monoclinic manganese selenite (P21/c) by r2SCAN+U => me* 4.30 m_0
C10H15Cl (P-1) by r2SCAN+rVV10 => me* 0.96 m_0
monoclinic C10H14NO5P (P21) by r2SCAN+rVV10 => me* 1.70 m_0
Ca3Sn2O7 (Cmc21) by r²SCAN => me* 0.46 m_0
GeFBr (P21/m), on the lattice of SnFBr by rVV10 => me* 0.77 m_0
orthorhombic SrZnS2 (Pnma) by r²SCAN => me* 0.55 m_0
orthorhombic BaSr2CaS4 (Cmmm) by r2SCAN+D4 (remark: doubtful) => me* 0.44 m_0
monoclinic Ag2Cd3Cl8 (C2/m) by r2SCAN+rVV10 => me* 0.35 m_0
GaCrO3 (C2/c) by r2SCAN+U => me* 3.30 m_0
cubic Sr2AlVO6 (Fm-3m) by r²SCAN => me* 1.50 m_0
monoclinic Na3DyTm2S6 (C2/m) by r²SCAN => me* 0.54 m_0
orthorhombic MgZn4S3Te2 (Imm2) by r²SCAN => me* 0.19 m_0
monoclinic copper aluminum ditelluride (Pm) by r2SCAN+rVV10 => me* 0.49 m_0
Ba2PN3 (P-1) by r²SCAN => me* 0.77 m_0
C14H18CuMo4N10O13 (P-1) by r2SCAN+rVV10 => me* 12.00 m_0
monoclinic C7H5AgN2 (P21/c) by r2SCAN+rVV10 => me* 4.00 m_0
triclinic Cd2HgS2Se (P1) by LDA => me* 0.35 m_0
orthorhombic strontium metaborate (Pbcn) by r²SCAN => me* 0.53 m_0
orthorhombic cesium cyanide (Pmmn) by HSE => me* 0.90 m_0
orthorhombic CsBBr4 (Cmcm) by r2SCAN+rVV10 => me* 1.90 m_0
C15H15N3O2 (P-1), at 3 GPa by rVV10 => me* 2.15 m_0
trigonal CsAu3Te2 (P-3m1) by r2SCAN+rVV10 => me* 0.28 m_0
monoclinic Li4PbCoO6 (C2) by r2SCAN+U => me* 4.40 m_0
triclinic C10H15CaNO9P2 (P-1) by r2SCAN+rVV10 => me* 5.70 m_0